Calculated properties

Calculations on indium gallium aluminum antimonide (In2Ga3AlSb6) (space group P3m1, trigonal) with rev-vdW-DF2 yield a unit cell volume of 379.1 Å³, a number of formula units Z of 1 and a volume per atom of 31.59 Å³. With PET-OMat-S (machine-learned potential), we obtain for silver bismuth selenide (AgBiSe2) (space group P4/mmm, tetragonal) a unit cell volume (Z = 1) of 101.9 Å³ and a volume per atom of 25.47 Å³. With PET-OMat-S (machine-learned potential), we obtain for ordered Ga0.75Al0.25N (space group P3m1, trigonal) a unit cell volume (8 atoms) of 91.76 Å³ and a volume per atom of 11.47 Å³. With PET-OMat-S (machine-learned potential), we obtain for KFeAgF6 (space group C2) a unit cell volume (18 atoms) of 315.4 Å³. Calculations on intermetallic MnAl (space group Pm-3m, cubic) with r2SCAN (remark: doubtful) yield a unit cell volume of 27.98 Å³ and a number of formula units Z of 1. With r2SCAN, we obtain for Cs2GeI4Br2 (space group Imm2) a unit cell volume (18 atoms) of 747.7 Å³. With PET-OMAD-S (machine-learned potential), we obtain for Ag3Cd3Sn2 (space group Pmm2) (remark: doubtful: it relaxed to a cell whose proportions differ from the given one's by over 8%) a unit cell volume of 163.3 Å³ and a number of formula units Z of 1. With HSE06, we obtain for Ti2Co5NiAl4 (space group I4/mmm) a unit cell volume (24 atoms) of 283.1 Å³. With r2SCAN, we obtain for calcium lanthanum nickel sulfide (CaLaNi2S6) (space group Fm-3m, cubic) a unit cell volume (Z = 4) of 744.8 Å³. Calculations on SnAu2BaSe2S2 (space group C2, monoclinic) with PBEsol yield a unit cell volume of 430.2 Å³ and a number of atoms in the cell of 16. With r²SCAN+rVV10, we obtain for CsCu2IBr2 (space group P21/m) a unit cell volume of 356.9 Å³, a number of atoms in the cell of 12 and a volume per atom of 29.74 Å³. With SevenNet-l3i5 (machine-learned potential), we obtain for AuSnSb (space group P3m1) a unit cell volume of 77.75 Å³ and a number of atoms in the cell of 3. Calculations on zinc molybdenum oxide (ZnMo2O5) (space group P3m1, trigonal) with r2SCAN yield a unit cell volume (64 atoms) of 702.7 Å³. Calculations on ZrSe2S (space group P21/m, monoclinic) with r²SCAN+rVV10 yield a unit cell volume (Z = 2) of 181.9 Å³. Calculations on strontium iron hafnium oxide (SrFe2HfO6) (space group Imm2, orthorhombic) with SevenNet-0 (machine-learned potential) (remark: not the ground state) yield a unit cell volume (Z = 2) of 239.5 Å³ and a volume per atom of 11.97 Å³. Calculations on intermetallic V7W (space group R-3m, rhombohedral) with r2SCAN yield a unit cell volume (hexagonal axes, Z = 6) of 657.1 Å³ and a volume per atom of 13.69 Å³. With PBEsol, we obtain for B1 CdS a unit cell volume of 157.2 Å³ and a number of atoms in the cell of 8. Calculations on intermetallic La4Ni5Cu2 (space group P2/m, monoclinic) with r2SCAN yield a unit cell volume of 217.0 Å³ and a number of formula units Z of 1. With vdW-DF-C09, we obtain for CdZn2SSe2 (space group Cm) a unit cell volume of 284.5 Å³ and a number of atoms in the cell of 12. With PET-OMat-S (machine-learned potential), we obtain for europium hafnium sulfide (EuHfS3) (space group Pnma, orthorhombic) a unit cell volume (20 atoms) of 454.5 Å³. Calculations on lithium uranium oxide (Li6UO6) (space group R-3m, rhombohedral) with PET-MAD-S 1.6 (machine-learned potential) yield a unit cell volume (hexagonal axes) of 447.5 Å³, a number of atoms in the cell of 39 and a volume per atom of 11.47 Å³. Calculations on Cs4SrBi2 (space group P42/mcm) with r²SCAN+rVV10 yield a unit cell volume (14 atoms) of 685.7 Å³ and a volume per atom of 48.98 Å³. Calculations on Pd3Ge (space group Cmcm) with r2SCAN yield a unit cell volume of 256.3 Å³, a number of atoms in the cell of 16 and a volume per atom of 16.02 Å³. Calculations on silver aluminum telluride (AgAlTe2) (space group Amm2, orthorhombic) with PBEsol yield a unit cell volume of 970.9 Å³, a number of formula units Z of 8 and a volume per atom of 30.34 Å³.